[rVV10] ZrSnSe4 (zirconium tin selenide) (No. 36), 2D slab, layer number N = 1: cleaving energy = 0.39 J m⁻²
[PET-OMAD-S+D3(BJ) (machine-learned potential)] CuP2BiSe6 (No. 148), 2D slab, layer count 2: cleaving energy = 0.61 J m⁻²
[rVV10] Al2Te5 (aluminum telluride) (No. 12), 2D slab, layer count 3: cleaving energy = 0.37 J m⁻²
[r2SCAN+rVV10] NiS2 (nickel sulfide) (No. 14), 2D slab, layer count 2: cleaving energy = 0.48 J m⁻²
[r2SCAN+D3(BJ)] BiInSb2Se6 (No. 8), 2D slab, layer count 2: cleaving energy = 0.33 J m⁻²
[r2SCAN+D3(BJ)] InGaS2Se (Cmc21), sheet, 2 layers: cleaving energy = 0.30 J m⁻²
[PBEsol+D3] LuInI6 (lutetium indium iodide) (No. 5), 2D slab, layer count 2: cleaving energy = 0.25 J m⁻²
[PET-OMat-S+D3(BJ) (machine-learned potential)] GaSF (No. 58), 2D slab, layer count 4: cleaving energy = 0.36 J m⁻²
[r2SCAN+D3(BJ)] Hf4SnS10 (hafnium tin sulfide) (No. 12), 2D slab, layer number N = 1: cleaving energy = 0.32 J m⁻²
[rVV10] GeSSe (No. 25), 2D slab, layer count 2: cleaving energy = 0.37 J m⁻²
[r2SCAN+D3(BJ)-ATM] PdF4 (palladium fluoride) (No. 64), 2D slab, layer count 2: cleaving energy = 0.26 J m⁻²
[rVV10] MnSbTe (P3m1), sheet, 2 layers: cleaving energy = 0.77 J m⁻²
[rVV10] PdGeSe4 (P2/m), sheet, 1 layer: cleaving energy = 0.42 J m⁻²
[r2SCAN+D4] Ag2BrCl3 (No. 6), 2D slab, layer number N = 1: cleaving energy = 0.25 J m⁻²
[r2SCAN+rVV10] ZrSn2S4Se2 (C2/m), sheet, 1 layer: cleaving energy = 0.27 J m⁻²
[HSE06+D3] ZrPt2Se5Te (No. 8), 2D slab, layer count 3: cleaving energy = 0.29 J m⁻²
[r2SCAN+D3(BJ)] HfTaS2Se2 (No. 8), 2D slab, layer number N = 1: cleaving energy = 0.40 J m⁻²
[PET-OMAD-S+D3(BJ) (machine-learned potential)] Ga2SeS (No. 164), 2D slab, layer count 3: cleaving energy = 0.48 J m⁻²
[r2SCAN+rVV10] MnGeCl4 (C2/m), sheet, 1 layer: cleaving energy = 0.20 J m⁻²
[DFT-LDA] Ge2Te3 (No. 166), 2D slab, layer count 2: cleaving energy = 0.39 J m⁻²
[DFT-LDA] MnTe2 (manganese telluride) (No. 164), 2D slab, layer number N = 1: cleaving energy = 0.31 J m⁻²
[rev-vdW-DF2] TaVMo2O11 (tantalum vanadium molybdenum oxide) (No. 160), 2D slab, layer number N = 1: cleaving energy = 0.43 J m⁻²
[r2SCAN+D3(BJ)] Hf2S3Se (No. 11), 2D slab, layer count 2: cleaving energy = 0.34 J m⁻²
[rVV10] NbVS5 (niobium vanadium sulfide) (No. 11), 2D slab, layer number N = 1: cleaving energy = 0.49 J m⁻²
[rev-vdW-DF2] Ga2TeS (No. 164), 2D slab, layer count 4: cleaving energy = 0.25 J m⁻²
[r2SCAN+D3(BJ)] Hf2SiAsTe2 (No. 115), 2D slab, layer count 2 (remark: doubtful): cleaving energy = 0.44 J m⁻²
[rVV10] In2ZrI6 (R-3), sheet, 3 layers: cleaving energy = 0.29 J m⁻²
[CHGNet 0.3.0+D3(BJ) (machine-learned potential)] SnI2O6F2 (No. 4), 2D slab, layer number N = 1: cleaving energy = 0.31 J m⁻²
[r2SCAN+rVV10] AlCl3 (R-3), sheet, 1 layer: cleaving energy = 0.19 J m⁻²
[HSE06+D3] HfSnS4 (hafnium tin sulfide) (No. 11), 2D slab, layer count 2: cleaving energy = 0.23 J m⁻²
[rVV10] Zr2VTe6 (C2/m), sheet, 1 layer: cleaving energy = 0.45 J m⁻²
[rVV10] MgSc2Br6 (magnesium scandium bromide) (No. 12), 2D slab, layer count 3: cleaving energy = 0.29 J m⁻²